Simulation summary

AuSbAs [P213]
functional: r²SCAN
field gradient Vzz (Sb): -1.64 ×10²¹ V/m²
field gradient's asymmetry (Sb): 0.00
quadrupole coupling size (Sb): 21.5 MHz
highest NQR line (Sb): 6.45 MHz
field gradient Vzz (As): -1.57 ×10²¹ V/m²
field gradient's asymmetry (As): 0.00

TiNbC [P3m1]
functional: r²SCAN
field gradient Vzz (Ti): -0.97 ×10²¹ V/m²
field gradient's asymmetry (Ti): 0.00
quadrupole coupling size (Ti): 5.82 MHz
highest NQR line (Ti): 1.25 MHz
field gradient Vzz (Nb): 2.16 ×10²¹ V/m²
field gradient's asymmetry (Nb): 0.00

Y8BSe4S3 [R-3m]
functional: r²SCAN
field gradient Vzz (B): -0.05 ×10²¹ V/m²
field gradient's asymmetry (B): 0.00
quadrupole coupling size (B): 0.051 MHz
highest NQR line (B): 0.025 MHz
field gradient Vzz (S): 0.69 ×10²¹ V/m²
field gradient's asymmetry (S): 0.20

CdZnO2 [Pmn21]
functional: r²SCAN
field gradient Vzz (Cd): 2.78 ×10²¹ V/m²
field gradient's asymmetry (Cd): 0.81
field gradient Vzz (Zn): 1.06 ×10²¹ V/m²
field gradient's asymmetry (Zn): 0.38
quadrupole coupling size (Zn): 3.11 MHz
highest NQR line (Zn): 0.909 MHz